First-principles data

* Ge₃SiO₈ (space group Cmmm, no. 65): PBE volume of the unit cell (24 atoms) 223.2 Å³
* Ta₃Zr₂CrN₆ (space group P3m1, no. 156): PBEsol unit cell volume 129.7 Å³, number of atoms in the cell 12, volume per atom 10.81 Å³
* In₂Sn₂S₅ (space group P2₁/m, no. 11): r²SCAN+rVV10 volume of the conventional unit cell 427.7 Å³, number of atoms in the cell 18
* BaSrSn2Se4 (space group P2/m): r²SCAN+rVV10 cell volume V 243.0 Å³, number of atoms in the cell 8